{"compound": "calcium lanthanum sulphide (CaLa2S4)", "space_group": "I-42d", "system": "at 600 kelvin", "method": "DFT-r2SCAN", "median mean free path of heat-carrying phonons [nm]": 9.1, "median group speed of heat-conducting phonon modes [km s⁻¹]": 2.5, "median lifetime of the phonons responsible for heat conduction [ps]": 3.4}
{"compound": "K4Cm2(CO3)3F4", "space_group": "C2", "method": "r2SCAN shifted to the HSE06 gap", "refractive index in the long-wavelength limit": 1.58, "high-frequency dielectric constant": 2.50, "n(589 nm)": 1.59, "optical birefringence (λ → ∞)": 0.109, "birefringence Δn at 589 nm": 0.115, "Abbe's number": 71}
{"compound": "cubic cadmium(II) telluride", "system": "complex formed by Te-site Cl and Cd-site In", "method": "DFT-HSE06", "remark": "shallow levels aren't counted", "highest stable charge state q_max [e]": 2, "most negative stable charge state [e]": 0}
{"compound": "CsSmCdTe3", "space_group": "Cmcm", "system": "(010) face", "method": "DFT-r2SCAN", "remark": "may be polar", "surface energy per unit area [J/m²]": 0.54}
{"compound": "Ga2AlB2As5", "space_group": "R3m", "system": "(11-20) face, 7.5 Å thin film", "method": "HSEsol", "E_vac − E_VBM [eV]": 5.56}
{"compound": "dicopper oxide (Cu2O)", "space_group": "C2/m", "system": "(60-1) face", "method": "r2SCAN+U+rVV10", "remark": "may be polar", "surface energy per unit area [J/m²]": 1.13}
{"compound": "Ca3Zr2TaN6", "space_group": "C2/m", "method": "DFT-r2SCAN", "stiffness matrix element C44 [GPa]": 128, "stiffness matrix element C55 [GPa]": 128, "stiffness matrix element C66 [GPa]": 154, "stiffness matrix element C15 [GPa]": -7.6, "stiffness matrix element C25 [GPa]": 8.1, "stiffness matrix element C35 [GPa]": 0.1}
{"compound": "Ba8In8O19", "space_group": "Cm", "method": "DFT-r2SCAN", "remark": "signs depend on the cell's orientation", "electro-optical coefficient r13 [pm/V]": -1.63, "electro-optical coefficient r33 [pm/V]": -1.62, "electro-optical coefficient r51 [pm/V]": -1.60, "electro-optical coefficient r21 [pm/V]": 1.38, "electro-optical coefficient r31 [pm/V]": -1.29, "electro-optical coefficient r23 [pm/V]": 1.28}